Simulation summary

* monoclinic strontium orthosilicate, lithium at the strontium position, 4e (0.31, 0.16, 0.08): hybrid DFT (HSE06) (remark: further charges may be stable) zero phonon line (electron capture at charge 0) 5.53 eV, relaxation energy (electron capture at charge 0) 1.53 eV, mean phonon energy (electron capture at charge 0) 65 meV, lower bound on the Huang Rhys factor (electron capture at charge 0) 23.7, classical barrier to nonradiative capture (electron capture at charge 0) 2.62 eV, emission peak if radiative (electron capture at charge 0) 4.00 eV
* tetragonal barium molybdate, interstitial barium diffusion, ion charge: 2, path: the easiest: r²SCAN on a learned potential's paths migration barrier 0.12 eV
* monoclinic La2Si2O7(011)/tetragonal AlInP2(100) [zincblende (110)] heterojunction, fit 2: r²SCAN+rVV10 with HSE06 band edges valence offset (film less substrate) -2.24 eV, conduction offset (film less substrate) 2.52 eV
* SrGa2Bi (P4/mmm, No. 123): PET-MAD-S 1.6 (machine-learned potential) formation energy -0.34 eV per atom
* P63/mmc BN(0001) on P-3m1 CaMg2Sb2(10-11): r²SCAN+rVV10 work of separation 0.298 J/m², shortest distance across 2.90 Å, interface dipole -0.574 eV
* germanium monoxide (Pca21, No. 29): DFT (r2SCAN) powder d 3.40 pm/V, largest d with pump and harmonic polarised alike 7.20 pm/V, Miller ratio 0.048 pm/V
* Rb2KAu3Sb2 (R-3m, No. 166): r²SCAN+rVV10 shifted to the HSE06 gap refractive index at long wavelengths 3.02, electronic permittivity 9.14, refractive index at 589 nm 4.27, birefringence at long wavelengths 0.027, birefringence at 589 nm 0.041, onset of direct absorption at 1 per μm 1.80 eV
* Li4PbMnO6 (C2, No. 5): hybrid DFT (HSE06) computed least direct gap 4.10 eV, computed band gap with spin-orbit coupling 3.90 eV
* Ga2InAsSb2 (Imm2): hybrid DFT (HSE06) volume 28.7 Å³ per atom
* Fr4HfS4 (I-42m, No. 121): r²SCAN+rVV10 computed least direct gap 3.08 eV, computed band gap with spin-orbit coupling 3.04 eV, computed least direct gap with spin-orbit coupling 3.08 eV
* Ba2ZrSnO6 (Fm-3m, No. 225), holes: HSE06+SOC highest power factor over relaxation time (300 K) 35 ×10¹⁰ W/(m K² s), highest power factor over relaxation time (600 K) 62 ×10¹⁰ W/(m K² s), highest power factor over relaxation time (900 K) 76 ×10¹⁰ W/(m K² s)
* silicon diselenide (Cmc21, No. 36): r²SCAN+rVV10 electron mass (along a) 0.17 m_e, electron mass (along c) 0.42 m_e, electron mass (along b) 0.67 m_e